Calculated properties

Crystal  Symmetry  Functional  Average Zn-site bond length (6 nearest neighbors) [Å]
ZnV2Te4  C2/m  r2SCAN  2.864